Simulation summary

r2SCAN+rVV10 gives Pnma ScAlO3(110) on Imm2 SrSi6N8(100) a W_sep of 3.22 J/m2, a minimum interfacial distance of 1.66 angstrom and a dipole-induced potential shift at the interface of -0.478 eV.
DFT (r2SCAN) predicts that orthorhombic zinc diphosphide (ZnP2) (space group No. 33) (at 600 K) has a cutoff frequency for 50% of the phonon heat transport of 47 cm-1 and a cutoff frequency for 90% of the phonon heat transport of 90 cm-1.
HSE06+BSE gives SiClF3 (space group Cmc21) (at 4 GPa) a binding energy of the lowest zero-momentum exciton of 2.098 eV, an energy of the first bright exciton of 6.115 eV and a n(589 nm) with excitonic effects of 1.553.
r2SCAN+D3(BJ) gives 1T-TaSe2 (space group P-3m1) a frequency of the lowest Γ-point optical mode (negative values denote imaginary frequencies) of 154.4 cm-1.